Task: estimate the SevenNet-l3i5 (machine-learned potential) result for TiAl (R-3m).
Answer: cell volume V (hexagonal axes, 6 atoms) 99.93 Å³